{"formula": "Mo3AlNi2", "sg": "P3m1", "xc": "HSE", "conventional cell volume [Å³]": 82.86, "number of formula units Z": 1, "volume per atom [Å³]": 13.81}
{"formula": "TiSb2", "sg": "Pnnm", "xc": "r2SCAN+rVV10", "conventional cell volume [Å³]": 527.8, "number of formula units Z": 8}
{"formula": "Al2Ru", "sg": "Pmmm", "xc": "GGA-PBEsol", "conventional cell volume (Z = 2) [Å³]": 82.89}
{"formula": "Zr3AsTe3", "sg": "P21/m", "xc": "r2SCAN+rVV10", "conventional cell volume [Å³]": 363.0, "number of formula units Z": 2}